DFT results

* anatase TiO₂, [001], [110] shear strain component = +2.25%: LDA computed minimum direct band gap 2.412 eV; vs expt.: unstrained TiO2 (anatase, I41/amd): smallest direct gap 3.5 eV
* NbIr (Cmmm): optB86b-vdW N(E) within ~0.2 eV of EF 0.786 states/eV per atom, ⟨vF⟩ 4.413 10⁵ m/s
* Na₃Tl₃CdCl₈ (R3̄m): HSE06 computed electronic band gap 3.83 eV
* IrPd₃Ge₂ (Ibam): r2SCAN average Bader volume of Ir 17.1 Å³, average Bader volume of Pd 16.9 Å³, average Bader volume of Ge 13.1 Å³
* melt-quenched amorphous SiN₀.₂₃₅ (density 2.289 g/cm³): r2SCAN+rVV10 (remark: a learned potential made the glass) pressure P -4.0 GPa
* FeNi deposited on a-Al₂O₃: r2SCAN with HSE06 band edges (remark: a learned potential made the glass; doubtful) p-type SBH 3.99 eV
* BaS₃ (P4̄2₁m), O dopant on a S site, Wyckoff position 4e at (0.18, 0.68, 0.48): r2SCAN+rVV10 with HSE06 band edges (remark: further charges may be stable) number of singly occupied orbitals in the +1 charge state 1, number of singly occupied orbitals in the 0 charge state 0.00
* PbZnP₂O₇ (P2₁/c): HSE06 high-frequency dielectric constant 3.12, refractive index 1.77, Δn 0.043, optical reflectivity at photon energies below Eg 0.077, electronic polarizability αe 14.1 Å³ per formula unit